Simulation summary

Task: estimate the r2SCAN + spin-orbit coupling result for mobile holes (h⁺) in GaAlN₂ in I-42d.
Answer: Seebeck coefficient (1e+18 cm⁻³ doping, 900 K) 821 μV K⁻¹, Seebeck coefficient (1e+19 cm⁻³ doping, 900 K) 623 μV K⁻¹, Seebeck coefficient (1e+20 cm⁻³ doping, 900 K) 425 μV K⁻¹ and Seebeck coefficient (1e+21 cm⁻³ doping, 900 K) 232 μV K⁻¹

Task: estimate the HSE06 + spin-orbit coupling result for mobile holes (h⁺) in C₉H₆O₇Sr in P-1.
Answer: Seebeck coefficient (1e+18 cm⁻³ doping, 900 K) 768 μV K⁻¹, Seebeck coefficient (1e+19 cm⁻³ doping, 900 K) 569 μV K⁻¹, Seebeck coefficient (1e+20 cm⁻³ doping, 900 K) 370 μV K⁻¹ and Seebeck coefficient (1e+21 cm⁻³ doping, 900 K) 168 μV K⁻¹